Computed values

Within DFT (r2SCAN), Pb<sub>7</sub>STe<sub>6</sub> (space group R-3m, #166) is found to have a conventional cell volume (hexagonal axes) of 1410 Å³ and a number of formula units Z of 3.

Within DFT-PBEsol, HfNiSi<sub>2</sub> (space group P4/mmm, #123) is found to have a unit cell volume (4 atoms) of 55.51 Å³.

La<sub>3</sub>CrAl<sub>3</sub>Ge<sub>2</sub> (space group P-62m, #189) was studied in DFT-PBEsol, where its unit cell volume (Z = 1) equals 196.5 Å³.

yttrium disulfide (space group P-1, #2) was studied in SevenNet-0+D3(BJ) (machine-learned potential), where its unit cell volume equals 135.7 Å³ and its number of formula units Z equals 2.

TaIrSi (space group F-43m, #216) was studied in hybrid DFT (HSE06), where its unit-cell volume equals 205.4 Å³ and its number of atoms in the cell equals 12.

tetragonal Bi₂PbCd (space group I4̄2d) was studied in DFT (LDA), where its unit cell volume equals 592.4 Å³, its number of formula units Z equals 4 and its volume per atom equals 37.02 Å³.

Within DFT (r2SCAN), Ba<sub>2</sub>EuMoO<sub>6</sub> (space group Fm-3m, #225) is found to have a unit cell volume (40 atoms) of 617.6 Å³.

Ba2Mg4Ni2ZnCd (space group P4mm) was studied in PET-OMat-S (machine-learned potential), where its cell volume V equals 497.3 Å³, its number of formula units Z equals 2 and its volume per atom equals 24.86 Å³.

Within SCAN, rutile-type ruthenia is found to have a cell volume (Z = 2) of 62.21 Å³ and a volume per atom of 10.37 Å³.

Within DFT (LDA), ScSn<sub>2</sub>BiO<sub>6</sub> (space group P4/mmm, #123) is found to have a volume of the unit cell (Z = 1) of 137.4 Å³.

Ca<sub>2</sub>SbPSe<sub>6</sub> (space group Fm-3m, #225) was studied in SevenNet-0 (machine-learned potential), where its cell volume (40 atoms) equals 1082 Å³.

CuIrS4 (space group P21/c) was studied in r2SCAN+rVV10, where its unit cell volume (Z = 2) equals 186.8 Å³.

Within DFT (r2SCAN), hexagonal Co₄DyB (space group P6/mmm) is found to have a conventional cell volume of 146.6 Å³, a number of formula units Z of 2 and a volume per atom of 12.22 Å³.

SrMgAg<sub>2</sub>Zn (space group C2, #5) was studied in PET-MAD-S 1.6 (machine-learned potential), where its unit cell volume equals 229.2 Å³ and its number of atoms in the cell equals 10.

BaMgGa (space group P-62m, #189) was studied in DFT (r2SCAN), where its cell volume V (Z = 3) equals 273.8 Å³.

Within DFT (r2SCAN), Au<sub>5</sub>Cu (space group Amm2, #38) is found to have a cell volume V of 200.6 Å³ and a number of formula units Z of 2.

Within DFT-PBEsol, Cs2MgH4 (space group I4/mmm) is found to have a unit cell volume of 261.9 Å³, a number of formula units Z of 2 and a volume per atom of 18.70 Å³.

LiTaN2 (space group Pnma) was studied in DFT (r2SCAN), where its conventional cell volume (16 atoms) equals 161.0 Å³.

Within SevenNet-l3i5 (machine-learned potential), YInAl<sub>6</sub>O<sub>12</sub> (space group P1, #1) is found to have a volume of the conventional unit cell of 222.4 Å³ and a number of atoms in the cell of 20.

Lu<sub>4</sub>Hf<sub>2</sub>C<sub>5</sub> (space group P-3m1, #164) was studied in DFT (r2SCAN), where its unit cell volume equals 169.4 Å³, its number of formula units Z equals 1 and its volume per atom equals 15.40 Å³.

CrSi2-type tantalum digermanide was studied in DFT (r2SCAN), where its unit-cell volume equals 144.3 Å³ and its number of atoms in the cell equals 9.

Within DFT (r2SCAN), Hf<sub>3</sub>Ni<sub>3</sub>Pb<sub>2</sub>Bi (space group Imm2, #44) is found to have a unit cell volume (Z = 2) of 352.8 Å³ and a volume per atom of 19.60 Å³.

Ag2AlInTe4 (space group I-4) was studied in DFT (r2SCAN), where its conventional cell volume equals 517.2 Å³ and its number of atoms in the cell equals 16.

Within DFT (r2SCAN), Ti6MoWSi8 (space group Cmmm) is found to have a cell volume V of 461.4 Å³ and a number of formula units Z of 2.